Calculated properties

[r2SCAN] Ba5Ga2Si2 (space group #46): spin polarization P at the Fermi energy = 39 %
[r2SCAN] NiCu3Zn4 (space group #123): spin polarization P at the Fermi energy = 7 %